Calculated properties

InCdSbSe (space group #160) was studied in r²SCAN + spin-orbit coupling (remark: The undoped crystal's own electrons and holes change the coefficient by 10 μV/K or more up to 10¹⁸ per cm³ at 300 K, up to 10¹⁹ at 600 K and up to 10²⁰ at 900 K, and the second set's often at heavier doping and lower temperature too. Those values, of which some even have their sign reversed, hang on the gap, and on giving electrons and holes the same relaxation time. r2SCAN usually makes a gap too narrow. HSE06 gives these bands a gap of 0.18 eV), where its undoped Seebeck coefficient with scattering by density of states (300 K) equals -83 μV/K, its undoped Seebeck coefficient with scattering by density of states (600 K) equals -71 μV/K and its undoped Seebeck coefficient with scattering by density of states (900 K) equals -67 μV/K.
Al<sub>2</sub>Sr<sub>3</sub>Ge<sub>4</sub> (space group #12) was studied in HSE06 + spin-orbit coupling, where its undoped Seebeck coefficient with scattering by density of states (300 K) equals 13 μV/K, its undoped Seebeck coefficient with scattering by density of states (600 K) equals -11 μV/K and its undoped Seebeck coefficient with scattering by density of states (900 K) equals -22 μV/K.
rock-salt barium telluride was studied in r²SCAN + spin-orbit coupling, where its undoped Seebeck coefficient with scattering by density of states (900 K) equals -397 μV/K.
Li<sub>2</sub>Sb (space group #190) was studied in HSE06 + spin-orbit coupling, where its undoped Seebeck coefficient with scattering by density of states (300 K) equals -38 μV/K, its undoped Seebeck coefficient with scattering by density of states (600 K) equals -88 μV/K and its undoped Seebeck coefficient with scattering by density of states (900 K) equals -96 μV/K.
Within HSE06 + spin-orbit coupling, CaAgAs (space group P-62m) is found to have a undoped Seebeck coefficient with scattering by density of states (300 K) of -60 μV/K, a undoped Seebeck coefficient with scattering by density of states (600 K) of -64 μV/K and a undoped Seebeck coefficient with scattering by density of states (900 K) of -55 μV/K.
Within r²SCAN + spin-orbit coupling, Mo<sub>2</sub>Sr<sub>3</sub>N<sub>6</sub> (space group #44) (remark: The undoped crystal's own electrons and holes change the coefficient by 10 μV/K or more up to 10¹⁸ per cm³ at 900 K, and the second set's often at heavier doping and lower temperature too. Those values hang on the gap, and on giving electrons and holes the same relaxation time. r2SCAN usually makes a gap too narrow. HSE06 gives these bands a gap of 2.00 eV) is found to have a undoped Seebeck coefficient with scattering by density of states (900 K) of -756 μV/K.
Within HSE06 + spin-orbit coupling, NbAgS<sub>3</sub> (space group #63) is found to have a undoped Seebeck coefficient with scattering by density of states (300 K) of 56 μV/K, a undoped Seebeck coefficient with scattering by density of states (600 K) of 55 μV/K and a undoped Seebeck coefficient with scattering by density of states (900 K) of 58 μV/K.
CaMg2Sb2 (space group P-3m1) was studied in HSE06 + spin-orbit coupling, where its undoped Seebeck coefficient with scattering by density of states (600 K) equals 534 μV/K and its undoped Seebeck coefficient with scattering by density of states (900 K) equals 289 μV/K.
RhAgGeS<sub>4</sub> (space group #74) was studied in r²SCAN + spin-orbit coupling (remark: The undoped crystal's own electrons and holes change the coefficient by 10 μV/K or more up to 10¹⁹ per cm³ at 900 K, and the second set's often at heavier doping and lower temperature too. Those values hang on the gap, and on giving electrons and holes the same relaxation time. r2SCAN usually makes a gap too narrow. HSE06 gives these bands a gap of 1.52 eV), where its undoped Seebeck coefficient with scattering by density of states (600 K) equals -685 μV/K and its undoped Seebeck coefficient with scattering by density of states (900 K) equals -488 μV/K.
Within HSE06 + spin-orbit coupling, LiSi<sub>2</sub>B (space group #137) is found to have a undoped Seebeck coefficient with scattering by density of states (900 K) of 841 μV/K.
Within HSE06 + spin-orbit coupling, FeTaP (space group #62) is found to have a undoped Seebeck coefficient with scattering by density of states (300 K) of -2 μV/K, a undoped Seebeck coefficient with scattering by density of states (600 K) of -6 μV/K and a undoped Seebeck coefficient with scattering by density of states (900 K) of -10 μV/K.
Within HSE06 + spin-orbit coupling, Sr<sub>2</sub>Sb<sub>2</sub>O<sub>2</sub>Te<sub>3</sub> (space group #12) is found to have a undoped Seebeck coefficient with scattering by density of states (600 K) of 370 μV/K and a undoped Seebeck coefficient with scattering by density of states (900 K) of 246 μV/K.
Within r²SCAN + spin-orbit coupling, InAgBaSe<sub>3</sub> (space group #11) (remark: The undoped crystal's own electrons and holes change the coefficient by 10 μV/K or more up to 10¹⁸ per cm³ at 900 K, and the second set's often at heavier doping and lower temperature too. Those values hang on the gap, and on giving electrons and holes the same relaxation time. r2SCAN usually makes a gap too narrow. HSE06 gives these bands a gap of 1.30 eV) is found to have a undoped Seebeck coefficient with scattering by density of states (600 K) of -760 μV/K and a undoped Seebeck coefficient with scattering by density of states (900 K) of -502 μV/K.
Ag3TaTe4 (space group P-43m) was studied in HSE06 + spin-orbit coupling, where its undoped Seebeck coefficient with scattering by density of states (900 K) equals 868 μV/K.
Within HSE06 + spin-orbit coupling, SnGaBa<sub>2</sub>P (space group #11) is found to have a undoped Seebeck coefficient with scattering by density of states (300 K) of 414 μV/K, a undoped Seebeck coefficient with scattering by density of states (600 K) of 226 μV/K and a undoped Seebeck coefficient with scattering by density of states (900 K) of 161 μV/K.
Ga<sub>2</sub>CaP<sub>2</sub> (space group #194) was studied in r²SCAN + spin-orbit coupling (remark: The undoped crystal's own electrons and holes change the coefficient by 10 μV/K or more up to 10¹⁸ per cm³ at 600 K and up to 10¹⁹ at 900 K, and the second set's often at heavier doping and lower temperature too. Those values hang on the gap, and on giving electrons and holes the same relaxation time. r2SCAN usually makes a gap too narrow. HSE06 gives these bands a gap of 0.76 eV), where its undoped Seebeck coefficient with scattering by density of states (300 K) equals 730 μV/K, its undoped Seebeck coefficient with scattering by density of states (600 K) equals 373 μV/K and its undoped Seebeck coefficient with scattering by density of states (900 K) equals 253 μV/K.
molybdenum dibromide dioxide (MoO<sub>2</sub>Br<sub>2</sub>) (space group #9) was studied in HSE06 + spin-orbit coupling, where its undoped Seebeck coefficient with scattering by density of states (900 K) equals -195 μV/K.
Within HSE06 + spin-orbit coupling, In<sub>4</sub>HgP<sub>4</sub>S (space group #160) is found to have a undoped Seebeck coefficient with scattering by density of states (600 K) of -966 μV/K and a undoped Seebeck coefficient with scattering by density of states (900 K) of -639 μV/K.
Al<sub>2</sub>SrBa<sub>2</sub>As<sub>4</sub> (space group #12) was studied in HSE06 + spin-orbit coupling, where its undoped Seebeck coefficient with scattering by density of states (600 K) equals -567 μV/K and its undoped Seebeck coefficient with scattering by density of states (900 K) equals -402 μV/K.
Sn<sub>2</sub>Sb<sub>2</sub>Te<sub>4</sub>S (space group #164) was studied in r²SCAN + spin-orbit coupling (remark: The undoped crystal's own electrons and holes change the coefficient by 10 μV/K or more up to 10¹⁸ per cm³ at 300 K, up to 10¹⁹ at 600 K and up to 10²⁰ at 900 K, and the second set's often at heavier doping and lower temperature too. Those values hang on the gap, and on giving electrons and holes the same relaxation time. r2SCAN usually makes a gap too narrow. HSE06 gives these bands a gap of 0.11 eV), where its undoped Seebeck coefficient with scattering by density of states (300 K) equals 16 μV/K, its undoped Seebeck coefficient with scattering by density of states (600 K) equals 14 μV/K and its undoped Seebeck coefficient with scattering by density of states (900 K) equals 13 μV/K.
Within HSE06 + spin-orbit coupling, GeAs<sub>2</sub>Se<sub>4</sub> (space group #166) is found to have a undoped Seebeck coefficient with scattering by density of states (600 K) of -560 μV/K and a undoped Seebeck coefficient with scattering by density of states (900 K) of -359 μV/K.
CaPbO3 (space group Pnma) was studied in HSE06 + spin-orbit coupling, where its undoped Seebeck coefficient with scattering by density of states (900 K) equals -949 μV/K.
Within HSE06 + spin-orbit coupling, Sb2OSeS (space group No. 12) is found to have a undoped Seebeck coefficient with scattering by density of states (900 K) of -845 μV/K.
Within r²SCAN + spin-orbit coupling, Zn<sub>2</sub>HgTe<sub>3</sub> (space group #9) (remark: The undoped crystal's own electrons and holes change the coefficient by 10 μV/K or more up to 10¹⁸ per cm³ at 900 K, and the second set's often at heavier doping and lower temperature too. Those values hang on the gap, and on giving electrons and holes the same relaxation time. r2SCAN usually makes a gap too narrow. HSE06 gives these bands a gap of 1.14 eV) is found to have a undoped Seebeck coefficient with scattering by density of states (600 K) of -612 μV/K and a undoped Seebeck coefficient with scattering by density of states (900 K) of -403 μV/K.
Within r²SCAN + spin-orbit coupling, AuNb(PO4)2 (space group C2/m) (remark: The undoped crystal's own electrons and holes change the coefficient by 10 μV/K or more up to 10¹⁹ per cm³ at 900 K, and the second set's often at heavier doping and lower temperature too. Those values hang on the gap, and on giving electrons and holes the same relaxation time. r2SCAN usually makes a gap too narrow. HSE06 gives these bands a gap of 2.25 eV; The holes are so heavy that they may hop rather than move in bands, which the calculation assumes) is found to have a undoped Seebeck coefficient with scattering by density of states (900 K) of -796 μV/K.
Within r²SCAN + spin-orbit coupling, Cd2SnSiP4 (space group I-4) is found to have a undoped Seebeck coefficient with scattering by density of states (900 K) of -830 μV/K.
ScAgCa<sub>2</sub>Te<sub>4</sub> (space group #10) was studied in r²SCAN + spin-orbit coupling (remark: The undoped crystal's own electrons and holes change the coefficient by 10 μV/K or more up to 10¹⁹ per cm³ at 600 K and up to 10²⁰ at 900 K, and the second set's often at heavier doping and lower temperature too. Those values, of which some even have their sign reversed, hang on the gap, and on giving electrons and holes the same relaxation time. r2SCAN usually makes a gap too narrow. HSE06 gives these bands a gap of 0.77 eV), where its undoped Seebeck coefficient with scattering by density of states (300 K) equals 291 μV/K, its undoped Seebeck coefficient with scattering by density of states (600 K) equals 110 μV/K and its undoped Seebeck coefficient with scattering by density of states (900 K) equals 25 μV/K.
Within r²SCAN + spin-orbit coupling, TaCu<sub>3</sub>Se<sub>3</sub>S (space group #160) is found to have a undoped Seebeck coefficient with scattering by density of states (900 K) of 411 μV/K.
Within r²SCAN + spin-orbit coupling, Bi<sub>2</sub>Ba<sub>3</sub>O<sub>6</sub> (space group #139) (remark: The undoped crystal's own electrons and holes change the coefficient by 10 μV/K or more up to 10¹⁸ per cm³ at 600 K and up to 10¹⁹ at 900 K, and the second set's often at heavier doping and lower temperature too. Those values hang on the gap, and on giving electrons and holes the same relaxation time. r2SCAN usually makes a gap too narrow. HSE06 gives these bands a gap of 1.00 eV) is found to have a undoped Seebeck coefficient with scattering by density of states (600 K) of 567 μV/K and a undoped Seebeck coefficient with scattering by density of states (900 K) of 391 μV/K.
Within HSE06 + spin-orbit coupling, ZrRhP (space group Pnma) is found to have a undoped Seebeck coefficient with scattering by density of states (300 K) of -39 μV/K, a undoped Seebeck coefficient with scattering by density of states (600 K) of -42 μV/K and a undoped Seebeck coefficient with scattering by density of states (900 K) of -44 μV/K.